According to HSE06, Ta3Mo4 (I4/mmm, tetragonal) has a unit-cell volume of 228.9 Å³, a number of atoms in the cell of 14 and a volume per atom of 16.35 Å³.

At the r2SCAN level, InAl3BAs5 (R3m, rhombohedral) shows a unit-cell volume (hexagonal axes) of 665.8 Å³, a number of formula units Z of 3 and a volume per atom of 22.19 Å³.

At the r2SCAN level, MnAg2Au6Cu2 (C2/m, monoclinic) shows a unit-cell volume of 357.8 Å³ and a number of formula units Z of 2.

According to LDA, Ge2Sb2SeTe4 (Cm, monoclinic) has a unit-cell volume (Z = 2) of 521.0 Å³.

According to PBEsol, wurtzite CdTe has a unit-cell volume (Z = 2) of 135.6 Å³.

At the GFN1-xTB (tight binding) level, Ag2ZnCl4 (C2, monoclinic) shows a unit-cell volume of 383.9 Å³ and a number of atoms in the cell of 14.

According to LAK, AlH3 (R-3c, rhombohedral) has a unit-cell volume (hexagonal axes) of 209.8 Å³ and a number of formula units Z of 6.

According to r2SCAN, Sm4LuAg8In3 (Pm-3m) has a unit-cell volume of 356.8 Å³, a number of atoms in the cell of 16 and a volume per atom of 22.30 Å³.

At the r²SCAN+D4 level, ordered W0.5Mo0.5O3 (Pmn21, orthorhombic) shows a unit-cell volume of 200.3 Å³ and a number of atoms in the cell of 16.

At the LDA level, ZnGeSe3 (R-3) (remark: doubtful: it relaxed to a cell whose proportions differ from the given one's by over 8%) shows a unit-cell volume (hexagonal axes) of 644.6 Å³, a number of atoms in the cell of 30 and a volume per atom of 21.49 Å³.

According to vdW-DF-cx, CuNiO2 (C2/m, monoclinic) has a unit-cell volume of 81.59 Å³ and a number of atoms in the cell of 8.

At the rev-vdW-DF2 level, Zr2TiS2Se4 (P3m1, trigonal) shows a unit-cell volume of 207.0 Å³, a number of formula units Z of 1 and a volume per atom of 23.00 Å³.